Q: What does PBEsol+DMFT give for monoclinic B₄NiW₃ in Cm?
A: The Sommerfeld parameter γ is 7.088 mJ/(mol K²).

Task: estimate the PBEsol+DMFT result for tetragonal AuPt₂Ru in P4/mmm.
Answer: Sommerfeld parameter γ 12.628 mJ/(mol K²)

Task: estimate the PBEsol+DMFT result for monoclinic AlCo₃Pt₂ in P2/m.
Answer: Sommerfeld parameter γ 37.230 mJ/(mol K²)

Task: estimate the PBEsol+DMFT result for orthorhombic Ca₆In₃Ni₂Pd in Cmmm.
Answer: Sommerfeld parameter γ 17.94 mJ/(mol K²)

Q: What does PBEsol+DMFT give for orthorhombic SnV₂W₃ in Cmmm?
A: The Sommerfeld parameter γ is 9.570 mJ/(mol K²).

Q: What does PBEsol+DMFT give for CaCoGe in P4/nmm (at 6 GPa)?
A: The Sommerfeld parameter γ is 5.700 mJ/(mol K²).

Q: What does PBEsol+DMFT give for Sn2NbTe4 in C2/m (on the lattice of Ti2NbTe4)?
A: The Sommerfeld parameter γ is 13.160 mJ/(mol K²).

Task: estimate the PBEsol+DMFT result for the (110) surface of GdCrO4 in I41/amd (5.1 Å film).
Answer: Sommerfeld parameter γ 41.274 mJ/(mol K²)